- Ag1 Fe1 Pt4 [P4/mmm]: DFT (r2SCAN) energy above the hull (EAH) 76 meV/atom, cohesive energy of the solid 5.19 eV atom⁻¹, Fermi-level density of states 0.59 per eV per atom, bare electronic specific heat coefficient γ 8.34 mJ/(mol K²), crystal density 17.28 g/cm³, E_form (SOC) -0.134 eV atom⁻¹
- Ca3 Mo2 O7 [Cc]: r²SCAN+U equilibrium volume at 300 K 12.84 Å³ per atom, crystal density (300 K) 4.57 g/cm³, static bulk modulus B_0 155 GPa, bulk modulus K at T = 0 K 151 GPa, bulk modulus K at T = 300 K 149 GPa, Cp at 300 K 241 J/(mol K)
- Mg2In2Se5 [P-3m1]: r²SCAN+rVV10 S_vib(50 K) 50.4 J/(mol K), S_vib(100 K) 131.4 J/(mol K), S_vib(200 K) 255.6 J/(mol K), S_vib(298 K) 338.4 J/(mol K), S_vib(600 K) 490.5 J/(mol K), S_vib(1000 K) 604.8 J/(mol K)
- Al1 Nb14 Ta1 [P4/mmm]: DFT (r2SCAN) energy above the hull (EAH) 25 meV/atom, cohesive energy of the solid 6.39 eV atom⁻¹, Fermi-level density of states 1.20 per eV per atom, bare electronic specific heat coefficient γ 45.3 mJ/(mol K²), crystal density 8.73 g/cm³, E_form (SOC) -0.042 eV atom⁻¹
- Ni6 Pt1 [C2/m]: DFT (r2SCAN) energy above the hull (EAH) 31 meV/atom, cohesive energy of the solid 4.82 eV atom⁻¹, Fermi-level density of states 1.23 per eV per atom, bare electronic specific heat coefficient γ 20.23 mJ/(mol K²), crystal density 11.42 g/cm³, E_form (SOC) -0.020 eV atom⁻¹
- V2InO6 [C2/m], +2.25% biaxial strain in the (001) plane: PBEsol+DMFT Sommerfeld parameter γ 21.015 mJ/(mol K²)
- Ba1 Ga1 In4 [Cmcm]: DFT (r2SCAN) energy above the hull (EAH) 101 meV/atom, cohesive energy of the solid 2.74 eV atom⁻¹, Fermi-level density of states 0.43 per eV per atom, bare electronic specific heat coefficient γ 6.12 mJ/(mol K²), crystal density 6.60 g/cm³
- C1 Ru2 Si1 Y1 [Cmcm]: DFT (r2SCAN) energy above the hull (EAH) 0.0 meV/atom, cohesive energy of the solid 6.49 eV atom⁻¹, Fermi-level density of states 0.45 per eV per atom, bare electronic specific heat coefficient γ 5.30 mJ/(mol K²), crystal density 7.36 g/cm³